Calculated properties

Formula & Symmetry & Method & Net magnetic moment [μB/formula unit] \\
\hline
monoclinic Nb$_3$MoTe$_8$ & Pm & r²SCAN+rVV10 & 0.00 \\
rhombohedral Zr$_3$C$_2$As$_2$ & R$\bar{3}$m & r²SCAN & 0.00 \\